We ran DFT (r2SCAN) on LiVC2O6 (R-3, no. 148) (remark: another spin order may be lower) and found that its net moment is 2.0 μB/formula unit.
When UHf4N6 (Cmcm, no. 63) is calculated with DFT (r2SCAN), the magnetic moment is 0.00 μB/formula unit.
When Zr2Ir2SbAs (P-4m2, no. 115) is calculated with r2SCAN+rVV10, the magnetic moment per formula unit is 0.00 μB.
We ran DFT (r2SCAN) on NiGa15Si16O48 (P31m, no. 157) (remark: the magnetic order is undecided) and found that its total spin moment is 3.00 μB/formula unit.
We ran DFT (r2SCAN) on Y2AuSn (Amm2, no. 38) and found that its total spin moment per formula unit is 0.00 μB.
We ran DFT (r2SCAN) on KVO3 (Pbcm, no. 57) and found that its magnetic moment is 0.00 μB/formula unit.
When Y4P3 (R-3m, no. 166) is calculated with r2SCAN+rVV10, the magnetic moment is 0.00 μB/formula unit.
When FeCoAs2 (P21/m, no. 11) is calculated with DFT (r2SCAN), the net moment per formula unit is 0.00 μB.
When VSn2Se6 (P-3m1, no. 164) is calculated with PBE+D3(BJ) (remark: another spin order may be lower), the total magnetic moment is 1.17 μB/formula unit.
We ran DFT (r2SCAN) on Tc4Al3 (I4/mmm, no. 139) and found that its magnetic moment is 0.00 μB/formula unit.
When BiMnSe2Cl (C2/m, no. 12) is calculated with r2SCAN+rVV10, the magnetic moment is 0.00 μB/formula unit.
We ran DFT (r2SCAN) on SrMnSb2 (P4/nmm, no. 129) and found that its net moment per formula unit is 0.00 μB.
We ran DFT (r2SCAN) on MoAs2 (Pa-3, no. 205) (remark: another spin order may be lower) and found that its magnetic moment is 2.19 μB per formula unit.
We ran DFT (r2SCAN) on TiRuTe (F-43m, no. 216) and found that its total spin moment is 0.00 μB per formula unit.
We ran DFT (r2SCAN) on BaRh4Ge4 (I4/m, no. 87) and found that its magnetic moment is 0.00 μB/formula unit.
We ran r2SCAN+rVV10 on LiAg3Ti2Se6 (P31m, no. 157) and found that its total magnetic moment is 0.00 μB per formula unit.
When Mn2PtO6 (P42/mnm, no. 136) is calculated with DFT (r2SCAN) (remark: other calculations of this phase find no net moment), the net moment is 6.15 μB per formula unit.
When Sc6AsSe5 (C2/m, no. 12) is calculated with DFT (PBEsol), the net magnetic moment per formula unit is 0.00 μB.
When Ba2Sr3CaSi2O10 (Cmcm, no. 63) is calculated with hybrid DFT (HSE06), the magnetic moment per formula unit is 0.00 μB.
We ran r2SCAN+U on Ca2NiIrO6 (P21/c, no. 14) and found that its net moment is 0.00 μB/formula unit.
When SrRh2As2 (P4/nmm, no. 129) is calculated with DFT (r2SCAN), the net magnetic moment is 0.32 μB per formula unit.
When LuCoF5 (C2/c, no. 15) is calculated with hybrid DFT (HSE06) (remark: another spin order may be lower), the net moment is 3.00 μB/formula unit.
We ran hybrid DFT (HSE06) on BaAg2GeS4 (I-42m, no. 121) and found that its total spin moment is 0.00 μB per formula unit.
We ran hybrid DFT (HSE06) on chalcopyrite AgAlS2 and found that its magnetic moment per formula unit is 0.00 μB.